rock-salt NaBr (Fm-3m), under biaxial strain of +1% in the (111) plane
functional: DFT (r2SCAN)
unit-cell edge length a: 5.956 Å
ρ_calc: 3.236 g cm⁻³
average nearest-neighbor distance: 2.978 Å
minimum first-shell distance around Na: 2.978 Å
longest center-to-vertex distance in the Na coordination polyhedron: 2.978 Å
strain along the (111) plane normal: -0.813 %
lab value: unstrained NaBr (cubic, Fm-3m): density = 3.21 g/cm³ (293 K); unstrained NaBr (rock salt, Fm-3m): a = 5.95 Å (X-ray diffraction)

Ca2GdO5B (C2/m)
functional: DFT (r2SCAN)
ρ_calc: 4.55 g cm⁻³
decomposition energy (negative if stable): 50 meV per atom
E_coh: 6.44 eV per atom

rutile GeO2 (P42/mnm), at p = 3 GPa
functional: DFT-PBEsol
θD from the mean sound velocity: 728.7 K
lab value: GeO2 (tetragonal, P42/mnm) at ambient pressure: Debye temperature = 870 K

RuTiCN (P3m1)
functional: DFT-PBEsol
ρ_calc: 6.498 g cm⁻³
average nearest-neighbor distance: 1.934 Å
unit-cell edge length a: 3.174 Å
unit-cell edge length c: 5.126 Å
⟨d⟩ from the Ru site to its 6 NNs: 2.388 Å

Cd6Rb (P-31m)
functional: r2SCAN+rVV10
maximum directional plasma frequency ωp,max: 6.46 eV
plasma frequency anisotropy (ωp,max − ωp,min): 5.35 eV

3R-CuLaO2, at p = 16 GPa
functional: hybrid DFT (HSE06)
theoretical Eg (direct): 4.086 eV

ThYB4C2 (Pmm2)
functional: DFT (r2SCAN)
resistivity ρ at 300 K: 21.1 μΩ cm

AlCuSi2As4 (I-4)
functional: r2SCAN with spin-orbit coupling
electronic band gap Eg at the r²SCAN+SOC level: 1.01 eV